First-principles data

Compound & Symmetry & Method & Result \\
\hline
CaLaFeMoO6 & Pc & r²SCAN+U & mass density 5.82 g/cm3; energy above the convex hull of competing phases 17 meV/atom \\
Li$_{4}$RhGeO$_{6}$ & C2 & r2SCAN & electron effective mass along b 12 m₀; a-axis electron effective mass 12 m₀ \\
NiRu$_{2}$PtAl$_{4}$ & R$\bar{3}$m & r2SCAN & mean imaginary part of the interband dielectric function from 800 to 2500 nm 26 \\
SrLaCuSe$_{3}$ & Pnma & r²SCAN+rVV10 shifted to the HSE06 gap & calculated absorption onset relative to the band gap 0.49 eV; direct absorption edge (α = 10 μm⁻¹) 3.30 eV; absorption coefficient at 589 nm from direct transitions 0.095 per μm; ideal solar cell efficiency for a 0.5 μm thick absorber with direct absorption only 12.5 % \\